Simulation summary

Calculations on hole carriers in LiBeAs (P4/nmm, #129) with r2SCAN with spin–orbit coupling yield a peak relaxation-time-normalized power factor at 300 K of 18 ×10¹⁰ W/(m K² s), a peak relaxation-time-normalized power factor at 600 K of 44 ×10¹⁰ W/(m K² s) and a peak relaxation-time-normalized power factor at 900 K of 74 ×10¹⁰ W/(m K² s).
With r2SCAN with spin–orbit coupling, we obtain for free carriers (electrons) in LaScS3 (Pnma, #62) a peak relaxation-time-normalized power factor at 300 K of 17 ×10¹⁰ W/(m K² s), a peak relaxation-time-normalized power factor at 600 K of 36 ×10¹⁰ W/(m K² s) and a peak relaxation-time-normalized power factor at 900 K of 44 ×10¹⁰ W/(m K² s).
With r2SCAN with spin–orbit coupling, we obtain for electrons in La2Ti2O7 (C2/m) a peak relaxation-time-normalized power factor at 300 K of 15 ×10¹⁰ W/(m K² s), a peak relaxation-time-normalized power factor at 600 K of 17 ×10¹⁰ W/(m K² s) and a peak relaxation-time-normalized power factor at 900 K of 15 ×10¹⁰ W/(m K² s).
Calculations on holes in 2H-WS2 (P63/mmc) with r2SCAN with spin–orbit coupling (remark: The undoped crystal's own electrons and holes change the coefficient by 10 μV/K or more up to 10¹⁸ per cm³ at 900 K, and the second set's often at heavier doping and lower temperature too. Those values hang on the gap, and on giving electrons and holes the same relaxation time. r2SCAN usually makes a gap too narrow. HSE06 gives these bands a gap of 1.60 eV) yield a peak relaxation-time-normalized power factor at 300 K of 3.8 ×10¹⁰ W/(m K² s), a peak relaxation-time-normalized power factor at 600 K of 12 ×10¹⁰ W/(m K² s) and a peak relaxation-time-normalized power factor at 900 K of 24 ×10¹⁰ W/(m K² s).